mBEEF predicts that substitutional Ti on the Si site in C40 WSi₂ (1 of 18 replaced) (remark: doubtful: it includes the strain energy of another functional's geometry) has a substitutional energy of 0.12 eV.
r2SCAN gives Cu₂MgSiSe₂S₂ (No. 42) a peak center of the strongest Raman line of 282 cm⁻¹, a percentage share of the strongest Raman line in the spectrum's area of 29, a Raman efficiency of the strongest peak of 1600 ×10⁻⁹ per cm per sr, a differential Raman cross section per unit volume summed over all lines of 5300 ×10⁻⁹ per cm per sr and an average electronic dielectric constant of 6.59.
r2SCAN predicts that cobalt-niobium-phosphorus-carbon amorphous alloy (72 at.% Co, 6 at.% Nb, 17 at.% P and 5 at.% C) (remark: a learned potential made the glass) has a density d of 8.08 g cm⁻³.
r2SCAN gives MgZr2Cu2 (P42/mnm) a ΔE_f of -0.15 eV/atom.
r2SCAN+rVV10 with HSE06 band edges predicts that substitutional Br on the Se site in K₃NbSe₄ (No. 62) (8d (0.17, 0.57, 0.95), at the defect's most favourable chemical potentials) (remark: further charges may be stable) has a defect formation energy of the +1 charge state for E_F at the valence band edge of -0.17 eV, a defect formation energy of the 0 charge state for E_F at the valence band edge of 1.58 eV and a defect formation energy of the -1 charge state for E_F at the valence band edge of 4.39 eV.
HSE06+D3 predicts that BeHCl (Cmc21) has a magnetic moment of 0.00 μB per atom.
r2SCAN+rVV10 with HSE06 band edges predicts that Pt(001) bonded to Sr-terminated SrHfO₃(010) (orthorhombic perovskite structure) has an n-type Schottky barrier of 2.91 eV.
r2SCAN predicts that the (10-10) surface of Fe6CoRhPt (P-3m1) has an E_surf of 2.47 J/m^2.